AgBi3Se6 (P-1) by r2SCAN => lowest q = 0 optical phonon frequency ν_opt (minus sign if imaginary) 21.98 1/cm
CdPdAu6 (I4/mmm) by HSE06 => lowest q = 0 optical phonon frequency ν_opt (minus sign if imaginary) 56.22 1/cm